DFT results

Compound  Symmetry  Case  Functional  Remark  Result
beta-BaMo₂TeO₉  -  holes  r2SCAN+SOC  The holes are so heavy that they may hop rather than move in bands, which the calculation assumes  highest power factor over relaxation time (300 K) 6.8 ×10¹⁰ W/(m K² s)
Cd₄Te₃Se  #25  holes  HSE06+SOC  -  highest power factor over relaxation time (300 K) 5.9 ×10¹⁰ W/(m K² s); highest power factor over relaxation time (600 K) 16 ×10¹⁰ W/(m K² s); highest power factor over relaxation time (900 K) 27 ×10¹⁰ W/(m K² s)
strontium amide  #141  holes  r2SCAN+SOC  -  highest power factor over relaxation time (300 K) 41 ×10¹⁰ W/(m K² s); highest power factor over relaxation time (600 K) 68 ×10¹⁰ W/(m K² s); highest power factor over relaxation time (900 K) 79 ×10¹⁰ W/(m K² s)
strontium tetrahydroborate  #60  electrons  HSE06+SOC  -  highest power factor over relaxation time (300 K) 9.6 ×10¹⁰ W/(m K² s); highest power factor over relaxation time (600 K) 24 ×10¹⁰ W/(m K² s); highest power factor over relaxation time (900 K) 32 ×10¹⁰ W/(m K² s)
CoAuS₂  #166  holes  HSE06+SOC  -  highest power factor over relaxation time (300 K) 4.8 ×10¹⁰ W/(m K² s); highest power factor over relaxation time (600 K) 17 ×10¹⁰ W/(m K² s); highest power factor over relaxation time (900 K) 37 ×10¹⁰ W/(m K² s)
1:2 ordered perovskite barium magnesium niobium oxide  -  electrons  HSE06+SOC  -  highest power factor over relaxation time (with a coefficient of at least 100 microvolt per K, 300 K) 22 ×10¹⁰ W/(m K² s)
niobium trisulphide-I  #2  holes  HSE06+SOC  -  highest power factor over relaxation time (300 K) 15 ×10¹⁰ W/(m K² s); highest power factor over relaxation time (600 K) 22 ×10¹⁰ W/(m K² s); highest power factor over relaxation time (900 K) 25 ×10¹⁰ W/(m K² s)
LiInSiO₄ olivine  -  electrons  r2SCAN+SOC  -  highest power factor over relaxation time (300 K) 2.7 ×10¹⁰ W/(m K² s); highest power factor over relaxation time (600 K) 7.5 ×10¹⁰ W/(m K² s); highest power factor over relaxation time (900 K) 14 ×10¹⁰ W/(m K² s)